Computed values

formula, symmetry, functional, remark, result
Ba2Cl2Cu3O4, I4/mmm, HSE06, -, volume of the unit cell (Z = 2) 429.9 Å³
IrRuSi2, Pmn2_1, r2SCAN, -, unit cell volume 108.7 Å³; number of formula units Z 2
GeN2Zn, R3m, MACE-MPA-0+D3(BJ) (machine-learned potential), -, volume of the unit cell (hexagonal axes) 142.1 Å³; number of atoms in the cell 12; volume per atom 11.85 Å³
Pd3RuSi8, Pm-3m, r2SCAN, -, unit cell volume (12 atoms) 186.0 Å³; volume per atom 15.50 Å³
CsCl-type AlPd, -, r2SCAN, -, unit-cell volume 28.42 Å³; number of formula units Z 1; volume per atom 14.21 Å³
CoNi2O24P6Ti3, P1, r²SCAN+U, -, cell volume 430.9 Å³; number of formula units Z 1
MgCu2-type Pt2Sr, -, r2SCAN, -, cell volume (24 atoms) 478.3 Å³
anti-Ruddlesden–Popper Ba4As2O, I4/mmm, PBEsol, -, volume of the unit cell (14 atoms) 454.9 Å³
Al5Ti2, C2/m, EAM (force field), doubtful: it relaxed to a cell whose proportions differ from the given one's by over 8%, conventional cell volume (14 atoms) 240.3 Å³
Co3PtY4, P4/mmm, PBEsol, -, cell volume (Z = 1) 148.7 Å³; volume per atom 18.59 Å³
BaIn3Mg, I4mm, r²SCAN+rVV10, -, cell volume (Z = 2) 290.9 Å³; volume per atom 29.09 Å³
AsCoZr, P-42m, SevenNet-0 (machine-learned potential), -, conventional cell volume (Z = 4) 207.2 Å³; volume per atom 17.27 Å³
CSi, P3m1, LDA, -, cell volume V 82.97 Å³; number of formula units Z 4
Cu3Au-type Cu3Pt, -, SevenNet-0 (machine-learned potential), -, cell volume 51.42 Å³; number of formula units Z 1
BaFeO6Pu, P-31c, r²SCAN+U, -, unit cell volume (18 atoms) 287.5 Å³; volume per atom 15.97 Å³
Cs3KSc2In2O8, C2/m, HSE06, -, cell volume V 514.0 Å³; number of atoms in the cell 32